When CN2Ti6Zr3 (space group No. 12) (+2.4% biaxial strain in the (001) plane, other dimensions held) is calculated with PET-MAD-S 1.6 (machine-learned potential) (remark: without LO-TO splitting), the highest-frequency Γ mode without LO–TO splitting is 600 cm⁻¹.
We ran a hydrogen-like model (on r²SCAN+rVV10's band mass) on the hydrogen interstitial in IPb2Sb (space group No. 166) (remark: a hydrogen-like estimate) and found that its energy separation between the deepest defect level and the nearest band edge is 0.00 eV and its acceptor CTL w.r.t. VBM is 0.00 eV.
When LaNiZn2 (space group No. 160) is calculated with r2SCAN meta-GGA, the spectral reflectance R(λ) at 450 nm is 54 %, the spectral reflectance R(λ) at 550 nm is 51 %, the spectral reflectance R(λ) at 633 nm is 65 % and the spectral reflectance R(λ) at 650 nm is 66 %.
We ran G0W0+BSE on F4Si (space group No. 15) (on the lattice of GeF4) and found that its E_b^exc of the direct-exciton ground state is 3.175 eV, its excitation energy of the lowest-lying bright excitonic state is 11.02 eV and its refractive index at λ = 589 nm from the Bethe–Salpeter equation is 1.309.
We ran r²SCAN+rVV10 with HSE06 band edges on the hexagonal GaN(11-20)/hexagonal AlN(11-20) heterojunction, lattice match 2 and found that its valence band offset ΔE_v (positive if lower in AlN) is 0.758 eV and its conduction band offset ΔE_c (positive if lower in AlN) is -1.69 eV. In experiments on the interface of AlN with GaN, the conduction band offset is 1.75 eV (in size, approximate value). In experiments on the interface of GaN with AlN (wurtzite), the valence band offset is 0.8 eV (GaN's edge is the higher, (0001) face, average over both growth sequences, XPS).
We ran r2SCAN meta-GGA on a defect pair of a gallium substitutional on aluminum and a magnesium substitutional on aluminum in corundum (Al2O3) (remark: some electrons of Ga_Al–Mg_Al(-3) may be the host's own) and found that its (-3/-1) charge transition level above the VBM is 7.10 eV.
When CaCu2Ga (space group R-3m) (on the lattice of CaCu2Al) is calculated with DFT (PBEsol), the θ_D from elastic constants is 308.4 K.
We ran r2SCAN meta-GGA on PbCu2(SeO3)2Br2 (space group Cmcm) and found that its hole eff. mass (b direction) is 0.98 m_e, its hole effective mass along the c axis is 1.6 m_e and its m*_h,a is 3.0 m_e.
We ran r2SCAN meta-GGA on CuO4S (space group No. 15) (at 300 K) and found that its frequency ω at which the normalized cumulative κ_L reaches 50% is 50 cm⁻¹ and its frequency ω at which the normalized cumulative κ_L reaches 90% is 185 cm⁻¹.
When Pt5Ge (space group C2/m) is calculated with r2SCAN meta-GGA, the Fermi-level DOS including spin-orbit effects is 0.62 per eV per atom.
We ran r²SCAN+rVV10 on non-crystalline Al-La-Hf-O (cation ratio Al:La:Hf = 75:18:7) (remark: a learned potential made the glass) and found that its electronic dielectric constant is 3.22 and its total static dielectric constant is 13.5.
We ran r2SCAN meta-GGA on Ga2Mg2Pt3 (space group No. 166) and found that its Ga NQCC (absolute value) is 32.4 MHz and its highest ν_NQR(Ga) is 16.2 MHz.
When SrAg2S2 (space group I41/amd) is calculated with mBEEF, the direction-averaged hole mass m_h (harmonic mean) is 0.589 m_e.
When AsIn4PSb2 (space group No. 8) is calculated with vdW-DF3-opt2, the volume per atom is 31.0 Å³/atom.
When electron carriers in Ba2O7Ta2 (space group No. 63) is calculated with HSE06 with spin–orbit coupling, the Seebeck coefficient at 900 K and a carrier concentration of 1e+18 cm⁻³ is -717 uV/K, the Seebeck coefficient at 900 K and a carrier concentration of 1e+19 cm⁻³ is -519 uV/K, the Seebeck coefficient at 900 K and a carrier concentration of 1e+20 cm⁻³ is -324 uV/K and the Seebeck coefficient at 900 K and a carrier concentration of 1e+21 cm⁻³ is -146 uV/K.
We ran r2SCAN meta-GGA on LaMoOP (space group No. 129) and found that its real relative permittivity (n² − k²) at 633 nm is 13 and its imaginary relative permittivity (2nk) at 633 nm is 15.